Crystal & Symmetry & Theory & Remark & Result \\
\hline
NaCd2GaTe4 & I-42m & r2SCAN+rVV10 shifted to the HSE06 gap & - & theoretical onset above band gap 0.18 eV; onset of direct absorption at 10 per μm 2.81 eV; direct absorption at 589 nm 2.6 per μm; efficiency of an ideal solar cell 0.5 μm thick by direct absorption 22.7 % \\
C14 Laves phase CaCd2 & - & r2SCAN meta-GGA & - & resistivity at 300 K (a) 18 μΩ cm; resistivity at 300 K (c) 20 μΩ cm \\
tetragonal HfPd6In & No. 123 & r2SCAN meta-GGA & - & states at Fermi level with spin-orbit coupling 0.24 per eV per atom \\
monoclinic Sr2Zr3O8 & No. 12 & r2SCAN meta-GGA & - & formation energy -3.57 eV per atom \\
rhombohedral Li3AsS3Te & No. 160 & TASK & - & hole mass (harmonic mean over directions) 1.988 m_e \\
tetragonal YPdZnGa2 & No. 119 & HSE06 hybrid DFT & doubtful: it includes the strain energy of another functional's geometry & formation energy -0.72 eV per atom \\
rhombohedral BiSb3Te6 & No. 160 & r2SCAN+rVV10 shifted to the HSE06 gap & - & refractive index at 589 nm (across c) 5.51; refractive index at 589 nm (along c) 7.29 \\
orthorhombic Ba2SrIr & No. 71 & r2SCAN+rVV10 & - & states at Fermi level with spin-orbit coupling 0.66 per eV per atom \\